Crystal	Space group	Case	Method	Remark	Result
Ba3InSe4Br	I4/mcm	Br vacancy, in the growth that favours it most	r²SCAN+rVV10 with HSE06 band edges	-	formation energy at the VBM for charge state +1 -0.91 eV; formation energy at the VBM for charge state 0 1.72 eV; formation energy at the VBM for charge state -1 2.99 eV
ordered CdTe<sub>0.5</sub>Se<sub>0.5</sub>	P-4m2, tetragonal	fluorine substituting for selenium (FSe), in the growth that favours it most	r²SCAN+rVV10 with HSE06 band edges	-	formation energy at the VBM for charge state +1 0.20 eV; formation energy at the VBM for charge state -1 2.67 eV
LaInGeS<sub>4</sub>	P2<sub>1</sub>, monoclinic	iron substituting for germanium (FeGe), in the growth that favours it most	r²SCAN+rVV10 with HSE06 band edges	-	formation energy at the VBM for charge state +2 0.83 eV; formation energy at the VBM for charge state +1 0.76 eV; formation energy at the VBM for charge state 0 1.07 eV; formation energy at the VBM for charge state -1 1.50 eV; formation energy at the VBM for charge state -2 3.05 eV; formation energy at the VBM for charge state -3 5.28 eV
BeAl<sub>2</sub>SiN<sub>4</sub>	I-42m, tetragonal	carbon substituting for nitrogen (CN), in the growth that favours it most	r²SCAN with HSE06 band edges	-	formation energy at the VBM for charge state +3 1.27 eV; formation energy at the VBM for charge state +2 1.82 eV; formation energy at the VBM for charge state +1 1.32 eV; formation energy at the VBM for charge state 0 2.59 eV; formation energy at the VBM for charge state -1 4.86 eV
Er<sub>2</sub>MgSe<sub>4</sub> spinel	-	hydrogen interstitial (H<sub>i</sub>), in the growth that favours it most	r²SCAN+rVV10 with HSE06 band edges	-	formation energy at the VBM for charge state +1 0.47 eV; formation energy at the VBM for charge state -1 3.21 eV
NdCuS2	P21/c	interstitial Nd, in the growth that favours it most	r²SCAN with HSE06 band edges	further charges may be stable	formation energy at the VBM for charge state +3 1.15 eV; formation energy at the VBM for charge state +2 2.62 eV; formation energy at the VBM for charge state +1 4.25 eV; formation energy at the VBM for charge state 0 6.30 eV
PbTiO3	C2/c	Ti on Pb's site, in the growth that favours it most	r²SCAN with HSE06 band edges	-	formation energy at the VBM for charge state +2 -2.56 eV; formation energy at the VBM for charge state +1 0.43 eV; formation energy at the VBM for charge state 0 3.68 eV; formation energy at the VBM for charge state -1 7.13 eV; formation energy at the VBM for charge state -2 11.65 eV
YB<sub>3</sub>O<sub>6</sub>	Ibam, orthorhombic	beryllium substituting for boron (BeB), site 4b at 0.5 0 0.25, in the growth that favours it most	r²SCAN with HSE06 band edges	further charges may be stable	formation energy at the VBM for charge state 0 1.73 eV; formation energy at the VBM for charge state -1 3.20 eV
PtS	P42/m	O on S's site, in the growth that favours it most	r²SCAN with HSE06 band edges	-	formation energy at the VBM for charge state 0 0.90 eV
Ba4Ga2O7	P21/c	N on O's site, site 2a at 0 0 0, in the growth that favours it most	r²SCAN with HSE06 band edges	-	formation energy at the VBM for charge state +3 -2.45 eV; formation energy at the VBM for charge state 0 1.86 eV; formation energy at the VBM for charge state -1 4.01 eV
tetragonal BaTiO<sub>3</sub>	P4mm, tetragonal	molybdenum substituting for titanium (MoTi), in the growth that favours it most	r²SCAN with HSE06 band edges	further charges may be stable; By its imaginary polar vibration the perfect crystal would distort at 0 K, and these numbers are for the undistorted form	formation energy at the VBM for charge state +2 -5.09 eV; formation energy at the VBM for charge state +1 -2.62 eV; formation energy at the VBM for charge state 0 0.15 eV; formation energy at the VBM for charge state -1 2.84 eV
ZnTa<sub>2</sub>O<sub>6</sub>	Pbcn, orthorhombic	oxygen monovacancy (VO), site 8d at 0.22 0.46 0.57, in the growth that favours it most	r²SCAN with HSE06 band edges	further charges may be stable	formation energy at the VBM for charge state +2 -5.21 eV; formation energy at the VBM for charge state 0 1.86 eV
ordered Mg<sub>0.5</sub>Cd<sub>0.5</sub>Te	Pmn2<sub>1</sub>, orthorhombic	antisite cadmium on the magnesium sublattice (CdMg), in the growth that favours it most	r²SCAN+rVV10 with HSE06 band edges	-	formation energy at the VBM for charge state +2 0.89 eV; formation energy at the VBM for charge state 0 0.01 eV
27R-SiC	R3m, rhombohedral	boron substituting for silicon (BSi), site 3a at 0 0 0.44, in the growth that favours it most	r²SCAN with HSE06 band edges	further charges may be stable	formation energy at the VBM for charge state 0 2.43 eV; formation energy at the VBM for charge state -1 2.97 eV
Ge(SeO<sub>3</sub>)<sub>2</sub>	Pa-3, cubic	aluminum substituting for germanium (AlGe), in the growth that favours it most	r²SCAN with HSE06 band edges	-	formation energy at the VBM for charge state +1 1.17 eV; formation energy at the VBM for charge state 0 1.33 eV; formation energy at the VBM for charge state -1 2.63 eV
RbAuSe	Cmcm, orthorhombic	rubidium monovacancy (VRb), in the growth that favours it most	r²SCAN+rVV10 with HSE06 band edges	further charges may be stable	formation energy at the VBM for charge state 0 1.09 eV; formation energy at the VBM for charge state -1 1.49 eV
Ca6Bi2AsP	P21/c	O on Bi's site, in the growth that favours it most	r²SCAN+rVV10 with HSE06 band edges	-	formation energy at the VBM for charge state +1 1.39 eV; formation energy at the VBM for charge state 0 2.43 eV; formation energy at the VBM for charge state -1 3.85 eV
Ta2O3(TeO3)2	P21/c	interstitial H, in the growth that favours it most	r²SCAN with HSE06 band edges	further charges may be stable	formation energy at the VBM for charge state +1 -2.29 eV; formation energy at the VBM for charge state -1 4.89 eV
anosovite-type Ta<sub>3</sub>N<sub>5</sub>	-	hydrogen substituting for nitrogen (HN), site 8f at 0 0.05 0.12, in equilibrium with the phases into which the crystal would decompose	r²SCAN with HSE06 band edges	further charges may be stable	formation energy at the VBM for charge state +2 -1.98 eV; formation energy at the VBM for charge state +1 0.24 eV; formation energy at the VBM for charge state 0 2.47 eV
Mg2ZnP2	P3m1	Mg on Zn's site, in the growth that favours it most	r²SCAN with HSE06 band edges	-	formation energy at the VBM for charge state 0 0.15 eV
kyawthuite (BiSbO<sub>4</sub>)	C2/c, monoclinic	oxygen monovacancy (VO), site 8f at 0.1 0.09 0.96, in the growth that favours it most	r²SCAN with HSE06 band edges	further charges may be stable	formation energy at the VBM for charge state +2 -3.54 eV; formation energy at the VBM for charge state +1 -1.05 eV; formation energy at the VBM for charge state 0 1.32 eV; formation energy at the VBM for charge state -1 5.11 eV; formation energy at the VBM for charge state -2 8.93 eV
NiAs-type BaO	P6<sub>3</sub>/mmc, hexagonal	nitrogen substituting for oxygen (NO), in the growth that favours it most	r²SCAN with HSE06 band edges	-	formation energy at the VBM for charge state 0 1.34 eV; formation energy at the VBM for charge state -1 3.47 eV
AgHg<sub>2</sub>GaS<sub>4</sub>	I-42m, tetragonal	silver monovacancy (VAg), in the growth that favours it most	r²SCAN with HSE06 band edges	further charges may be stable	formation energy at the VBM for charge state +1 0.60 eV; formation energy at the VBM for charge state -1 1.07 eV
La<sub>2</sub>MgGeO<sub>6</sub>	R-3, rhombohedral	antimony substituting for germanium (SbGe), in the growth that favours it most	r²SCAN with HSE06 band edges	-	formation energy at the VBM for charge state +1 -2.89 eV
Sb2AsS2	C2/m	Cl on S's site, site 4i at 0.2 0 0.74, in the growth that favours it most	r²SCAN+rVV10 with HSE06 band edges	further charges may be stable	formation energy at the VBM for charge state +1 0.07 eV; formation energy at the VBM for charge state 0 0.71 eV
perovskite YGaO<sub>3</sub>	-	oxygen interstitial (O<sub>i</sub>), in the growth that favours it most	r²SCAN with HSE06 band edges	-	formation energy at the VBM for charge state +2 1.92 eV; formation energy at the VBM for charge state +1 2.38 eV; formation energy at the VBM for charge state 0 3.56 eV; formation energy at the VBM for charge state -1 7.28 eV; formation energy at the VBM for charge state -2 10.55 eV
γ-Ge3N4	Fd-3m	As on Ge's site, site 16d at 0.5 0.5 0.5, in equilibrium with the phases into which the crystal would decompose	r²SCAN with HSE06 band edges	-	formation energy at the VBM for charge state +1 -0.37 eV; formation energy at the VBM for charge state -1 6.08 eV
low quartz (SiO<sub>2</sub>)	-	lead substituting for silicon (PbSi), in the growth that favours it most	r²SCAN with HSE06 band edges	-	formation energy at the VBM for charge state +1 1.70 eV; formation energy at the VBM for charge state 0 2.92 eV; formation energy at the VBM for charge state -1 7.54 eV; formation energy at the VBM for charge state -2 12.73 eV
Li<sub>2</sub>Mg<sub>2</sub>(SO<sub>4</sub>)<sub>3</sub>	Pbcn, orthorhombic	carbon substituting for oxygen (CO), site 8d at 0.18 0.17 0.74, in the growth that favours it most	r²SCAN with HSE06 band edges	further charges may be stable	formation energy at the VBM for charge state +1 1.62 eV; formation energy at the VBM for charge state 0 5.18 eV; formation energy at the VBM for charge state -1 9.76 eV; formation energy at the VBM for charge state -2 15.82 eV
3R-WS<sub>2</sub>	-	sulfur monovacancy (VS), site 3a at 0 0 0.42, in the growth that favours it most	r²SCAN+rVV10 with HSE06 band edges	-	formation energy at the VBM for charge state 0 1.86 eV; formation energy at the VBM for charge state -1 2.92 eV; formation energy at the VBM for charge state -2 4.54 eV
BiIn<sub>2</sub>GaS<sub>6</sub>	P2<sub>1</sub>/m, monoclinic	antisite gallium on the indium sublattice (GaIn), site 2e at 0.24 0.25 0.78, in the growth that favours it most	r²SCAN+rVV10 with HSE06 band edges	-	formation energy at the VBM for charge state +2 0.75 eV; formation energy at the VBM for charge state +1 0.29 eV; formation energy at the VBM for charge state 0 0.39 eV; formation energy at the VBM for charge state -1 3.02 eV
CsCdP<sub>3</sub>O<sub>9</sub>	Pnma, orthorhombic	lithium substituting for cadmium (LiCd), in the growth that favours it most	r²SCAN with HSE06 band edges	further charges may be stable	formation energy at the VBM for charge state 0 1.23 eV; formation energy at the VBM for charge state -1 3.18 eV